At the r2SCAN+U+rVV10 level, C$_{10}$H$_{22}$MnN$_{4}$O$_{16}$P$_{4}$ in P$\bar{1}$, triclinic shows an effective electron mass at 4° to the c direction of 11 m_e.